Computed values

Crystal & Symmetry & Functional & Result \\
\hline
UCoIr5Zn & #123 & GGA-PBE & volume of the conventional unit cell 121.3 Å³; number of atoms in the cell 8 \\
Ag2ZnRuO4 & #10 & r²SCAN & volume of the conventional unit cell 102.1 Å³; number of atoms in the cell 8 \\
SbAlP2 & #160 & PET-MAD-S 1.6 (machine-learned potential) & volume of the conventional unit cell (hexagonal axes, 12 atoms) 320.0 Å³ \\
PdInAgCu & #99 & HSE & volume of the conventional unit cell (Z = 1) 66.46 Å³ \\
Li3AlH6 & #14 & r²SCAN & volume of the conventional unit cell 163.6 Å³; number of atoms in the cell 20 \\
Ti6InSn & #200 & SevenNet-l3i5 (machine-learned potential) & volume of the conventional unit cell (8 atoms) 144.2 Å³ \\
Ru2CuAl6 & #15 & r²SCAN & volume of the conventional unit cell (36 atoms) 591.5 Å³ \\
Bi4As2Se3O & #8 & HISS & volume of the conventional unit cell 540.9 Å³; number of formula units Z 2; volume per atom 27.04 Å³ \\
AgGeSb & P63mc & MACE-MPA-0 (machine-learned potential) & volume of the conventional unit cell (Z = 2) 146.3 Å³; volume per atom 24.38 Å³ \\
Pb4HfZrSn2O12 & Amm2 & SevenNet-l3i5 (machine-learned potential) & volume of the conventional unit cell 582.7 Å³; number of formula units Z 2 \\
HfTiPt9In & I4/mmm & PET-OMAD-S (machine-learned potential) & volume of the conventional unit cell 743.4 Å³; number of formula units Z 4; volume per atom 15.49 Å³ \\
V2CoIrSi2 & #115 & r²SCAN & volume of the conventional unit cell 171.8 Å³; number of formula units Z 2; volume per atom 14.31 Å³ \\
HfGaSb & #129 & r²SCAN & volume of the conventional unit cell (6 atoms) 127.3 Å³ \\
GeSiCSn & P3m1 & PET-OMat-S (machine-learned potential) & volume of the conventional unit cell (4 atoms) 75.96 Å³ \\
antifluorite Na2S & #225 & r²SCAN & volume of the conventional unit cell (Z = 4) 273.5 Å³; volume per atom 22.79 Å³ \\
CaCo3B2 & P6/mmm & SevenNet-l3i5 (machine-learned potential) & volume of the conventional unit cell 65.15 Å³; number of formula units Z 1 \\
Ca3Pd9AuB2 & #164 & r²SCAN & volume of the conventional unit cell (Z = 1) 263.9 Å³ \\
Sc4NiAu2Ga & #166 & SG4 & volume of the conventional unit cell (hexagonal axes, Z = 3) 431.9 Å³ \\
cubic perovskite LiWO3 & #221 & PET-OMat-S (machine-learned potential) & volume of the conventional unit cell (Z = 1) 61.65 Å³ \\
RbFeF4 & #187 & r2SCAN+U & volume of the conventional unit cell 149.3 Å³; number of formula units Z 1; volume per atom 24.89 Å³ \\
Ag4TiNb3O12 & R3c & r²SCAN & volume of the conventional unit cell (hexagonal axes, Z = 6) 1440 Å³; volume per atom 12.00 Å³ \\
YAuGa & #12 & r²SCAN & volume of the conventional unit cell 247.6 Å³; number of formula units Z 4 \\
CdSnP2 & #156 & GGA-PBEsol & volume of the conventional unit cell (4 atoms) 101.4 Å³ \\
Ba2IrO6 & #225 & r²SCAN & volume of the conventional unit cell 546.5 Å³; number of formula units Z 4 \\
SnGeSi6 & P-42m & HSE & volume of the conventional unit cell 175.7 Å³; number of atoms in the cell 8; volume per atom 21.96 Å³ \\
Ca2BO3F & R-3c & GGA-PBEsol & volume of the conventional unit cell (hexagonal axes) 915.8 Å³; number of formula units Z 6 \\
K2Ca2NpO6 & #12 & r²SCAN & volume of the conventional unit cell (Z = 2) 378.4 Å³ \\
Kr & #225 & HSE06+D3 & volume of the conventional unit cell 218.2 Å³; number of atoms in the cell 4 \\
ScSi2O6 & #15 & r²SCAN & volume of the conventional unit cell 1728 Å³; number of atoms in the cell 144 \\
beta-Ga & - & GGA-PBE & volume of the conventional unit cell 76.70 Å³; number of atoms in the cell 4 \\
Ca4H2F2BrCl3 & Fmm2 & SevenNet-0+D3(BJ) (machine-learned potential) & volume of the conventional unit cell 823.2 Å³; number of atoms in the cell 48; volume per atom 17.15 Å³ \\
Cd5STe4 & #44 & GGA-PBEsol & volume of the conventional unit cell 640.4 Å³; number of formula units Z 2 \\